1. CaIrGe2Si (I4mm, #107): r2SCAN meta-GGA Bader partial charge averaged over Ca sites 1.43 e, Bader partial charge averaged over Ir sites -1.62 e, Bader partial charge averaged over Ge sites -0.01 e, Bader partial charge averaged over Si sites 0.21 e